r²SCAN with HSE06 band edges run on Be1 Hg1 S2 [I4̄2d], Hg monovacancy (remark: further charges may be stable) finished: transition level ε(4+/2+) measured from the VBM = 0.34 eV, transition level ε(4+/2+) measured down from the CBM = 2.16 eV, transition level ε(2+/0) measured from the VBM = 0.66 eV, transition level ε(2+/0) measured down from the CBM = 1.84 eV, transition level ε(0/2-) measured from the VBM = 0.79 eV, transition level ε(0/2-) measured down from the CBM = 1.70 eV
r2SCAN meta-GGA run on Zn2CrSbO6 [P21/m], 121Sb Mössbauer spectrum finished: Sb Mössbauer shift δ (w.r.t. InSb) = 7.87 mm/s, Mössbauer quadrupole coupling of antimony = -7.13 mm/s, antimony electric field gradient (V_zz) = 16.3 ×10²¹ V/m², η_Q(Sb) = 0.11